{"compound": "half-Heusler ScNiBi", "space_group": "F-43m", "method": "HSE06 + spin-orbit coupling", "intrinsic Seebeck coefficient at 300 K with DOS scattering [μV K⁻¹]": 277, "intrinsic Seebeck coefficient at 600 K with DOS scattering [μV K⁻¹]": 157, "intrinsic Seebeck coefficient at 900 K with DOS scattering [μV K⁻¹]": 116}
{"compound": "Ga2 Sn1 Te1", "space_group": "#122", "method": "HSE06 + spin-orbit coupling", "intrinsic Seebeck coefficient at 300 K with DOS scattering [μV K⁻¹]": -919, "intrinsic Seebeck coefficient at 600 K with DOS scattering [μV K⁻¹]": -450, "intrinsic Seebeck coefficient at 900 K with DOS scattering [μV K⁻¹]": -308}
{"compound": "Ag1 Ga1 S1 Te1", "space_group": "#9", "method": "r2SCAN + spin-orbit coupling", "remark": "The undoped crystal's own electrons and holes change the coefficient by 10 μV/K or more up to 10¹⁸ per cm³ at 900 K, and the second set's often at heavier doping and lower temperature too. Those values hang on the gap, and on giving electrons and holes the same relaxation time. r2SCAN usually makes a gap too narrow. HSE06 gives these bands a gap of 1.58 eV", "intrinsic Seebeck coefficient at 600 K with DOS scattering [μV K⁻¹]": -883, "intrinsic Seebeck coefficient at 900 K with DOS scattering [μV K⁻¹]": -594}
{"compound": "chalcopyrite silver indium ditelluride", "method": "r2SCAN + spin-orbit coupling", "remark": "The undoped crystal's own electrons and holes change the coefficient by 10 μV/K or more up to 10¹⁸ per cm³ at 600 K and up to 10¹⁹ at 900 K, and the second set's often at heavier doping and lower temperature too. Those values, of which some even have their sign reversed, hang on the gap, and on giving electrons and holes the same relaxation time. r2SCAN usually makes a gap too narrow. HSE06 gives these bands a gap of 0.79 eV", "intrinsic Seebeck coefficient at 300 K with DOS scattering [μV K⁻¹]": -679, "intrinsic Seebeck coefficient at 600 K with DOS scattering [μV K⁻¹]": -334, "intrinsic Seebeck coefficient at 900 K with DOS scattering [μV K⁻¹]": -220}
{"compound": "Cd2Sn2As3P", "space_group": "C2", "method": "r2SCAN + spin-orbit coupling", "remark": "The undoped crystal's own electrons and holes change the coefficient by 10 μV/K or more up to 10¹⁸ per cm³ at 300 K, up to 10¹⁹ at 600 K and up to 10¹⁹ at 900 K, and the second set's often at heavier doping and lower temperature too. Those values, of which some even have their sign reversed, hang on the gap, and on giving electrons and holes the same relaxation time. r2SCAN usually makes a gap too narrow. HSE06 gives these bands a gap of 0.50 eV", "intrinsic Seebeck coefficient at 300 K with DOS scattering [μV K⁻¹]": -236, "intrinsic Seebeck coefficient at 600 K with DOS scattering [μV K⁻¹]": -108, "intrinsic Seebeck coefficient at 900 K with DOS scattering [μV K⁻¹]": -72}
{"compound": "As3 Sb1 Se6", "space_group": "#11", "method": "HSE06 + spin-orbit coupling", "intrinsic Seebeck coefficient at 600 K with DOS scattering [μV K⁻¹]": -704, "intrinsic Seebeck coefficient at 900 K with DOS scattering [μV K⁻¹]": -488}
{"compound": "InGa2N3", "space_group": "Cmc21", "method": "r2SCAN + spin-orbit coupling", "intrinsic Seebeck coefficient at 900 K with DOS scattering [μV K⁻¹]": -738}
{"compound": "Au1 Ge1 Pr1", "space_group": "#186", "method": "HSE06 hybrid DFT", "intrinsic Seebeck coefficient at 300 K with DOS scattering [μV K⁻¹]": 63, "intrinsic Seebeck coefficient at 600 K with DOS scattering [μV K⁻¹]": 112, "intrinsic Seebeck coefficient at 900 K with DOS scattering [μV K⁻¹]": 99}